Computed values

## Ru2Si3 (space group I4/mmm, No. 139), using the Ru2Al3 cell parameters
PBEsol results
lowest optical-branch frequency at the BZ center (negative for an imaginary mode): 67.09 cm^-1

## D022 NbAl3 (space group I4/mmm, No. 139), uniaxial strain ∥ [100]: -1.5%
PBEsol results
lowest optical-branch frequency at the BZ center (negative for an imaginary mode): 174.8 cm^-1

## Sr2SI2 (space group P-3m1, No. 164)
rVV10 results
lowest optical-branch frequency at the BZ center (negative for an imaginary mode): 46.44 cm^-1

## Al2B5N6P (space group R3m, No. 160), (0001) plane strained biaxially by +1.5%
r2SCAN results
lowest optical-branch frequency at the BZ center (negative for an imaginary mode): 116.6 cm^-1

## SnSi3 (space group Pmmn, No. 59), using the GeSi3 cell parameters
HSE06 results
remark: doubtful
lowest optical-branch frequency at the BZ center (negative for an imaginary mode): 56.43 cm^-1

## RbMg4P3 (space group P4/mmm)
r2SCAN results
lowest optical-branch frequency at the BZ center (negative for an imaginary mode): 39.95 cm^-1
orientation-averaged phonon thermal conductivity at 300 K: 2.936 W m-1 K-1
κ_L (⊥ c, 300 K): 4.008 W m-1 K-1
lattice contribution to the c-axis thermal conductivity at 300 K: 0.792 W m-1 K-1
isotopically pure lattice thermal conductivity κ_pure at 300 K, averaged over x, y and z: 2.999 W m-1 K-1

## VCoGa2 (space group P4/mmm)
HISS results
lowest optical-branch frequency at the BZ center (negative for an imaginary mode): 164.2 cm^-1

## MgRh5 (space group R32), at 3 GPa
r2SCAN results
lowest optical-branch frequency at the BZ center (negative for an imaginary mode): 108.5 cm^-1

## ZrAuAl (space group F-43m, No. 216)
LDA results
lowest optical-branch frequency at the BZ center (negative for an imaginary mode): 200.9 cm^-1

## K2BaTa2O7 (space group I4/mmm, No. 139), at 16 gigapascals
MACE-MPA-0 (machine-learned potential) results
lowest optical-branch frequency at the BZ center (negative for an imaginary mode): 71.35 cm^-1

## BaAu2Ga2 (space group I4/mmm, No. 139)
SOGGA results
lowest optical-branch frequency at the BZ center (negative for an imaginary mode): 60.05 cm^-1

## KLuPo2 (space group P63/mmc)
PET-MAD-S 1.6 (machine-learned potential) results
lowest optical-branch frequency at the BZ center (negative for an imaginary mode): 21.84 cm^-1

## AlIn3P3Sb (space group Pm, No. 6)
r2SCAN results
lowest optical-branch frequency at the BZ center (negative for an imaginary mode): 48.44 cm^-1

## eta-Ti3N2, at 5 gigapascals
HSE12 results
lowest optical-branch frequency at the BZ center (negative for an imaginary mode): 176.7 cm^-1

## Co3Rh (space group Pm-3m, No. 221)
PET-OMat-S (machine-learned potential) results
lowest optical-branch frequency at the BZ center (negative for an imaginary mode): 125.5 cm^-1

## B2NAs (space group P-4m2, No. 115), at 5 gigapascals
r2SCAN results
lowest optical-branch frequency at the BZ center (negative for an imaginary mode): 323.4 cm^-1

## Sc3IrRhGe (space group I4/mmm, No. 139)
PET-MAD-S 1.6 (machine-learned potential) results
remark: doubtful: it relaxed to a cell whose proportions differ from the given one's by over 8%
lowest optical-branch frequency at the BZ center (negative for an imaginary mode): 70.18 cm^-1

## SrPtZn2 (space group R3m, No. 160)
PBEsol results
lowest optical-branch frequency at the BZ center (negative for an imaginary mode): 68.43 cm^-1
phonon contribution to the basal-plane electrical resistivity at 300 K: 15.86 micro-ohm cm
phonon-limited resistivity along the c axis at 300 K: 49.14 micro-ohm cm
λ_ep: 0.509
electronic MFP λ_e (T = 300 K): 6.886 nm

## Co2Ni (space group P-3m1, No. 164)
PBEsol results
lowest optical-branch frequency at the BZ center (negative for an imaginary mode): 128.8 cm^-1

## Ga2SiTe (space group I-42d), -2% uniaxial strain along [001]
PBEsol results
lowest optical-branch frequency at the BZ center (negative for an imaginary mode): 56.01 cm^-1

## NbTiSi2 (space group Pmn21, No. 31)
PBEsol results
lowest optical-branch frequency at the BZ center (negative for an imaginary mode): 161.8 cm^-1
λ_ep: 0.362
electronic MFP λ_e (T = 300 K): 6.076 nm

## BaWS4 (space group I41/a, No. 88)
PET-OMat-S (machine-learned potential) results
lowest optical-branch frequency at the BZ center (negative for an imaginary mode): 19.93 cm^-1

## CaLa2PbO6 (space group R-3)
MACE-MPA-0 (machine-learned potential) results
lowest optical-branch frequency at the BZ center (negative for an imaginary mode): 103.5 cm^-1

## Ba2HfTiRh2As4 (space group C222, No. 21), using the Ba2HfTiRh2P4 cell parameters
PBEsol results
lowest optical-branch frequency at the BZ center (negative for an imaginary mode): 74.05 cm^-1